Simulation summary

When AgHg2 (space group I4/mcm) is calculated with DFT (PBEsol), the total magnetic moment per formula unit is 0.00 μB.
We ran DFT (r2SCAN) on bixbyite-type Zr2ON2 (space group Ibca) and found that its total magnetic moment per formula unit is 0.00 μB.
When ScGdGe (space group I4/mmm) is calculated with DFT (r2SCAN), the total magnetic moment per formula unit is 8.06 μB.
When GaAuCd2O4 (space group P-3m1) is calculated with DFT (PBE), the total magnetic moment per formula unit is 0.2 μB.
When V3SrO8 (space group C2/m) is calculated with hybrid DFT (HSE06), the total magnetic moment per formula unit is 1.00 μB.
We ran LDA (VWN) on trichromium silicide (space group Fm-3m) (remark: another spin order may be lower) and found that its total magnetic moment per formula unit is 0.68 μB.
We ran DFT (PBE) on KSiBO4 (space group P6_3) and found that its total magnetic moment per formula unit is 0.00 μB.
When MnCoK2S4 (space group C2) is calculated with DFT (r2SCAN), the total magnetic moment per formula unit is 0.00 μB.
When bismuth chromite (space group R-3c) is calculated with DFT (PBEsol) (remark: not the ground state), the total magnetic moment per formula unit is 3.0 μB.
When NiCoSi4 (space group P4/mmm) is calculated with DFT (r2SCAN), the total magnetic moment per formula unit is 0.00 μB.
We ran r²SCAN+rVV10 on AlNi5Se2 (space group I4/mmm) and found that its total magnetic moment per formula unit is 0.00 μB.
When TaTl2LiTe4 (space group I-42m) is calculated with r²SCAN+rVV10, the total magnetic moment per formula unit is 0.00 μB.
When CeFeSi (space group P4/nmm) is calculated with DFT (PBE), the total magnetic moment per formula unit is 0.33 μB.
We ran DFT (r2SCAN) on BaNi (space group Cmcm) (remark: the magnetic order is undecided) and found that its total magnetic moment per formula unit is 0.00 μB.
When Mn2ZnBaF8 (space group P2/m) is calculated with r²SCAN+U, the total magnetic moment per formula unit is 0.00 μB.
We ran r²SCAN+rVV10 on potassium cyanide (space group I4mm) and found that its total magnetic moment per formula unit is 0.00 μB.